DFT results

Mo2WBe3N6 (P6_3cm, No. 185) was studied in r2SCAN meta-GGA, where its unit cell volume (24 atoms) equals 211.4 Å³ and its volume per atom equals 8.810 Å³.
Within DFT-LDA, Ba2TiSnO6 (P4/mmm) is found to have a unit cell volume (10 atoms) of 131.1 Å³ and a volume per atom of 13.11 Å³.